Simulation summary

orthorhombic CaMgMn4O10 (space group Amm2) by PBEsol (remark: not the ground state) -> cell volume V 408.9 Å³, number of atoms in the cell 32
orthorhombic CsVO3 (space group Pbcm) by optB86b-vdW -> volume of the unit cell (Z = 4) 380.0 Å³